Calculated properties

* Ti₃Pd₅ in P4/mmm, -1.5% biaxial strain parallel to (001): r2SCAN meta-GGA wavenumber of the lowest-lying optical phonon at the Brillouin zone centre (negative if imaginary) 68.43 cm-1
* Mg₂SnO₄ in P3̄m1: r2SCAN meta-GGA wavenumber of the lowest-lying optical phonon at the Brillouin zone centre (negative if imaginary) -45.39 cm-1, mean electronic dielectric constant ε∞ 3.404, isotropically averaged refractive index n(λ → ∞) 1.845, signed birefringence (nε − nω) 0.092